* orthorhombic Ti5Ge2Si2 in Cmce: r²SCAN total magnetic moment per atom 0.1 μB per atom
* monoclinic RbLiWS4 in P2_1/m: r2SCAN+rVV10 magnitude of e²qQ/h at the Li site 0.083 MHz, highest-frequency Li NQR line 0.042 MHz, EFG tensor eigenvalue Vzz for W -3.23 ×10²¹ V/m², ηQ(W) 0.01
* orthorhombic EuCr2B6 in Immm: r²SCAN volume per atom 9 Å³ per atom
* orthorhombic Y3Co2Sn7 in Cmmm: r²SCAN intensity reflection coefficient at 450 nm 55 %, intensity reflection coefficient at 550 nm 57 %, intensity reflection coefficient at 633 nm 56 %, intensity reflection coefficient at 650 nm 56 %
* C13H11ClO3 in P21: r2SCAN+rVV10 first-neighbor distance r(C–H) 1.08 Å, first-neighbor distance r(C–O) 1.22 Å, nearest-neighbour C–C distance 1.36 Å, first-neighbor distance r(C–Cl) 1.73 Å
* double perovskite Ca2FeWO6 in P21/c: PBEsol+DMFT at 600 K with no U on the anions, paramagnetic, at long wavelengths n(ω→0) from DMFT 2.38
* tetragonal Fe6Ge2N in P4/mmm: r²SCAN width of the hyperbolic region 0.00 eV, absorptive part ε2 of the interband dielectric function averaged from 800 to 2500 nm 41
* RbCr4O8 in I4/m: r2SCAN+U saturation magnetisation μ_0M_s 0.73 T, spin polarization ratio at the Fermi level 100 %